Calculated properties

Q: What does HSE give for Ti2PbN [#166]?
A: The unit-cell volume (hexagonal axes) is 181.4 Å³, the number of atoms in the cell is 12 and the volume per atom is 15.12 Å³.

Q: What does vdW-DF2 give for scheelite-type BaMoO4 [#88]?
A: The volume of the unit cell (24 atoms) is 428.4 Å³ and the volume per atom is 17.85 Å³.